{"formula": "Pd2PtSn", "sg": "P4/mmm, No. 123", "xc": "r2SCAN", "ε_2^inter(0.5 eV)": 33, "ε_2^inter(0.75 eV)": 33, "ε_2^inter(1 eV)": 35, "ε_2^inter(1.25 eV)": 47, "ε_2^inter(1.5 eV)": 57, "ε_2^inter(2 eV)": 36}
{"formula": "Y8PdGe3Te4", "sg": "R-3m", "xc": "r2SCAN+rVV10", "ε_2^inter(0.5 eV)": 16, "ε_2^inter(0.75 eV)": 11, "ε_2^inter(1 eV)": 10, "ε_2^inter(1.25 eV)": 9.9, "ε_2^inter(1.5 eV)": 11, "ε_2^inter(2 eV)": 11}
{"formula": "Ca2Mg3Pt2", "sg": "C2/m", "xc": "r2SCAN", "ε_2^inter(3 eV)": 6.1, "ε_2^inter(5 eV)": 4.1}
{"formula": "Co2NiZnN", "sg": "P4/mmm, No. 123", "xc": "r2SCAN", "ε_2^inter(3 eV)": 11, "ε_2^inter(5 eV)": 13}
{"formula": "SrMgAlSn2", "sg": "I-4m2, No. 119", "xc": "r2SCAN", "ε_2^inter(3 eV)": 21, "ε_2^inter(5 eV)": 5.1}
{"formula": "Sr3Sn2Si2", "sg": "Immm, No. 71", "xc": "r2SCAN", "ε_2^inter(0.5 eV)": 27, "ε_2^inter(0.75 eV)": 25, "ε_2^inter(1 eV)": 15, "ε_2^inter(1.25 eV)": 9.4, "ε_2^inter(1.5 eV)": 5.1, "ε_2^inter(2 eV)": 6.2}
{"formula": "Mg2PtGa", "sg": "P63/mmc", "xc": "r2SCAN", "ε_2^inter(0.5 eV)": 6.3, "ε_2^inter(0.75 eV)": 12, "ε_2^inter(1 eV)": 22, "ε_2^inter(1.25 eV)": 17, "ε_2^inter(1.5 eV)": 11, "ε_2^inter(2 eV)": 14}
{"formula": "La4BiTeS2", "sg": "Imma, No. 74", "xc": "r2SCAN+rVV10", "ε_2^inter(3 eV)": 7.1, "ε_2^inter(5 eV)": 7.4}
{"formula": "SrNiCuAl5", "sg": "Imm2", "xc": "r2SCAN", "ε_2^inter(3 eV)": 19, "ε_2^inter(5 eV)": 5.5}
{"formula": "BaAu", "sg": "Pm-3m, No. 221", "xc": "r2SCAN", "ε_2^inter(3 eV)": 1.5, "ε_2^inter(5 eV)": 5.6}
{"formula": "Ni2SbSe2", "sg": "P63/mmc", "xc": "r2SCAN+rVV10", "ε_2^inter(3 eV)": 14, "ε_2^inter(5 eV)": 8.9}
{"formula": "Y2RuPt3Si4", "sg": "P-4m2, No. 115", "xc": "r2SCAN", "ε_2^inter(0.5 eV)": 35, "ε_2^inter(0.75 eV)": 34, "ε_2^inter(1 eV)": 29, "ε_2^inter(1.25 eV)": 26, "ε_2^inter(1.5 eV)": 17, "ε_2^inter(2 eV)": 17}